First-principles data

Crystal & Symmetry & Theory & Remark & Result \\
\hline
CaAu2Ga4 & Pnma & r²SCAN & - & mean Bader basin volume V_Bader of Ca 13.4 Å3; mean Bader basin volume V_Bader of Au 25.1 Å3; mean Bader basin volume V_Bader of Ga 16.9 Å3 \\
magnesium gold germanide Mg3Au4Ge & No. 166 & r²SCAN & - & average net Bader charge per Mg atom 1.63 e; average net Bader charge per Au atom -1.27 e; average net Bader charge per Ge atom 0.17 e \\
La2Ni4PtGe3 & P-4m2 & r²SCAN & - & atomic volume 17 Å^3/atom \\
schafarzikite (FeSb2O4) & - & r2SCAN+U and HSE06 & has imaginary modes & ε_∞ 4.35; refr. index 2.09; n_max − n_min 0.071; reflectivity below the band gap 0.124; electronic polarizability volume 14.1 Å³ per formula unit; largest ω_LO among the polar modes 713 cm^-1 \\